First-principles data

We ran r²SCAN on Nb4KO5F (P4/mmm) and found that its bulk modulus B is 161 GPa.